According to LDA, cubic MnZn3 [Pm-3m, cubic] (remark: not the ground state) has a cell volume of 48.87 Å³ and a number of formula units Z of 1. According to MACE-MPA-0 (machine-learned potential), alpha-Fe2O3 has a cell volume V (hexagonal axes, Z = 6) of 327.2 Å³ and a volume per atom of 10.91 Å³. At the r2SCAN level, orthorhombic Nb2HfC2 [Immm, orthorhombic] shows a unit cell volume of 138.8 Å³, a number of atoms in the cell of 10 and a volume per atom of 13.88 Å³. According to r2SCAN, orthorhombic GeO [P212121, orthorhombic] has a volume of the unit cell (Z = 8) of 248.3 Å³. According to PBE0, Ruddlesden-Popper Zr2Ba3S7 [P42/mnm, tetragonal] has a volume of the conventional unit cell of 1282 Å³, a number of atoms in the cell of 48 and a volume per atom of 26.70 Å³. According to r2SCAN, tetragonal MoNb2Si2 [P4/mbm, tetragonal] has a unit-cell volume of 153.2 Å³, a number of formula units Z of 2 and a volume per atom of 15.32 Å³. At the rVV10 level, rhombohedral H6S2IBr [R3m, rhombohedral] shows a conventional cell volume (hexagonal axes, Z = 3) of 505.4 Å³. At the r2SCAN level, tetragonal Co2RbAs2 [I4/mmm, tetragonal] shows a unit cell volume (Z = 2) of 202.0 Å³. At the revPBE level, rhombohedral GaInSe3 [R3c, rhombohedral] shows a unit cell volume (hexagonal axes, Z = 6) of 771.2 Å³. According to MACE-MPA-0+D3(BJ) (machine-learned potential), LaLuO3 [P3m1] has a unit cell volume of 213.5 Å³ and a number of atoms in the cell of 15. At the vdW-DF level, orthorhombic Sn2NiAg5 [Pmm2, orthorhombic] shows a volume of the conventional unit cell of 158.3 Å³ and a number of formula units Z of 1. According to OFR2, Si3As4 [Fd-3m] has a unit cell volume (Z = 8) of 1106 Å³. According to SevenNet-l3i5 (machine-learned potential), Rb2InScS4 [P2/m] has a volume of the conventional unit cell (8 atoms) of 201.9 Å³. According to r2SCAN, CaYO2(O2) [Cm] has a unit cell volume (12 atoms) of 166.9 Å³. According to vdW-DF3-opt2, Tl2Hg3S4 [C2/c] has a conventional cell volume (Z = 4) of 932.4 Å³. At the MACE-MPA-0 (machine-learned potential) level, triclinic GaNaCl3Br [P1, triclinic] shows a unit-cell volume (Z = 1) of 204.2 Å³.